We ran r2SCAN on Mn(BH4)2 (I41/acd) and found that its Pugh's ductility index (B/G) is 2.33, its vl is 5.46 km s⁻¹, its vt is 2.85 km s⁻¹, its average acoustic velocity is 3.19 km s⁻¹, its Debye characteristic temperature is 473 K and its glass limit of κ_lat is 1.5 W m⁻¹ K⁻¹.

We ran r2SCAN+D3(BJ) on SbN₉ (#148) (pressurized to 1 GPa) and found that its strong-absorption onset (α = 10 μm⁻¹) is 3.742 eV, its R(589 nm) is 16.98 %, its n(589 nm) is 2.402, its absorption index k at 589 nm is 0.000, its n(193 nm) is 1.661 and its absorption index k at 193 nm is 2.061.

When V_Hg in ordered Hg₀.₁₂₅Cd₀.₈₇₅Te (#216) is calculated with HSE06 (remark: further charges may be stable), the charge-state transition level (2+/0) referenced to the VBM is 0.22 eV, the charge-state transition level (2+/0) under the CBM is 1.06 eV, the charge-state transition level (0/2-) referenced to the VBM is 0.41 eV and the charge-state transition level (0/2-) under the CBM is 0.87 eV.

When pyroxene CoSrGe₂O₆ (evaluated at temperature T = 600 K) is calculated with r2SCAN+U, the phonon frequency below which 50% of the heat is carried for a grain size of 100 nm is 67 cm^-1 and the phonon frequency below which 90% of the heat is carried for a grain size of 100 nm is 231 cm^-1.

We ran r2SCAN on Ga₃Zr₅Hf (#193) and found that its λ at the reflectance dip is 610 nm and its R at the reflectance dip is 49 %.

We ran r2SCAN on AlCo₇ (#225) (under uniaxial strain of -0.75% in the [001] direction) and found that its lowest zone-center optical phonon frequency (negative if imaginary) is 133.2 cm^-1.

When TaY₂N₃O (#71) (pressurized to 5 GPa) is calculated with HSE06, the calculated min. direct gap is 1.159 eV.

When BiPd₄Ca (#216) is calculated with r2SCAN, the density of states at the Fermi level is 0.82 per eV per atom.

We ran PET-OMat-S (machine-learned potential) on Ni₅Pd₃ (#123) and found that its formation energy is 0.03 eV atom⁻¹.

When GaMg₂PN₄ (#31) is calculated with r2SCAN (remark: without LO-TO splitting), the top zone-centre optical mode is 934 cm^-1.

We ran HSE06+D3(BJ) on SnMo₂WS₈ (#187) and found that its calculated max. energy gap near EF is 0.516 eV and its calculated electronic gap between occupied and empty levels is 0.516 eV.

We ran r2SCAN+U on VFeO₃ (#155) (remark: the magnetic order is undecided) and found that its maximum local magnetic moment is 3.92 μB, its μ_0M_s is 0.69 T and its energy change from FM to the most stable non-FM ordering is -129 meV per magnetic atom. Experimentally, VFeO3 (phase not stated) has a saturation moment per atom of 0.03 μB (4.2 K, at 11 kG, weak net moment, vibrating coil magnetometer).

When Cr₃CsF₉ (#191) is calculated with r2SCAN+U, the μ_0M_s is 0.62 T and the spin polarisation at the Fermi level is 100 %.

When YRhP (I41md) is calculated with r2SCAN, the ⟨q_Bader⟩(Y) is 1.82 e, the ⟨q_Bader⟩(Rh) is -0.90 e and the ⟨q_Bader⟩(P) is -0.92 e.

When a single manganese impurity atom in Sn₃Pt₂ (#194) is calculated with r2SCAN (remark: it replaces Sn), the solution energy at the solubility limit is 0.17 eV, the change in volume on solute incorporation is -6.6 Å³ per solute atom and the impurity magnetic moment is 4.3 μB.

When BiKTe₂ (#166) is calculated with r2SCAN+rVV10, the calculated band gap is 1.43 eV.

We ran LDA on CuLuSSe (#156) (remark: doubtful: it includes the strain energy of another functional's geometry) and found that its formation energy is -1.30 eV atom⁻¹.

We ran r2SCAN+rVV10 on Sn₄OSe₃ (#31) and found that its effective mass of electrons is 0.59 m_e.

We ran r2SCAN with HSE06's shift on amorphous As29Ge28S30Se13 (remark: a learned potential made the glass) and found that its n at 1550 nm is 2.890.

When Ni₂ZrBaSb₂ (#160) (fixed CaZrNi₂Sb₂ cell) is calculated with r2SCAN, the mean nearest-neighbor separation is 2.523 angstrom and the average Ba-site bond length (10 nearest neighbors) is 3.096 angstrom.

When Mn_Zn in ZnBa₂Si₂O₇ (#15) is calculated with r2SCAN with HSE06 band edges (remark: further charges may be stable), the zero-phonon line for electron capture in charge state +1 is 3.68 eV, the dFC (electron capture, initial charge state +1) is 1.57 eV, the mean energy of the phonons coupled to electron capture by a center of charge +1 is 78 meV, the S (Huang–Rhys, lower bound) for e⁻ capture at q = +1 is 20.1, the classical NMP barrier (e⁻ capture, initial charge state +1) is 0.71 eV and the emission peak energy for radiative electron capture in charge state +1 is 2.11 eV.

When BaCaZnSe3 (Cm) is calculated with PBEsol, the V/N is 27.4 Å3/atom.

When Ag5Au6Ga (Immm) is calculated with r2SCAN, the mean imaginary part of the interband dielectric function from 800 to 2500 nm is 25.

When MnN₄H₈Cl₂ (#12) is calculated with r2SCAN+rVV10, the effective hole mass along a direction tilted 2° from the normal to the a–b plane is 19 m_e and the hole effective mass along the b axis is 23 m_e.